Calculated properties

Task: estimate the r²SCAN+rVV10 result for Ir2 O6 Sn1 (space group P4_2/mnm).
Answer: cell volume (Z = 2) 199.4 Å³

Q: What does r²SCAN give for Ge4 Hf1 Sb4 Ti3 (space group Pmma)?
A: The cell volume (24 atoms) is 463.9 Å³.